DFT-PBEsol run on cubic La2MgTl (space group Fm-3m, #225) finished: cell volume V = 477.1 Å³, number of atoms in the cell = 16
r2SCAN+rVV10 run on hexagonal close-packed thallium metal finished: volume of the unit cell = 58.06 Å³, number of atoms in the cell = 2
DFT-PBEsol run on orthorhombic SnSi5 (space group Imm2, #44) finished: volume of the unit cell = 265.2 Å³, number of atoms in the cell = 12, volume per atom = 22.10 Å³
PW91 run on tetragonal TiRhAl2 (space group P4/mmm, #123) finished: unit cell volume = 60.41 Å³, number of formula units Z = 1, volume per atom = 15.10 Å³
PET-OMat-S (machine-learned potential) run on cubic V2CrMn (space group Fm-3m, #225) finished: unit cell volume (Z = 4) = 193.3 Å³
DFT-HSE06 run on triclinic Co2TaO5 (space group P-1, #2) finished: unit cell volume (Z = 2) = 165.0 Å³
r2SCAN0 run on trigonal Rb3ReO5 (space group P3121, #152) finished: cell volume = 516.8 Å³, number of atoms in the cell = 27
DFT (LDA) run on hexagonal boron phosphide (BP) (space group P63/mmc, #194) finished: volume of the unit cell = 61.64 Å³, number of formula units Z = 2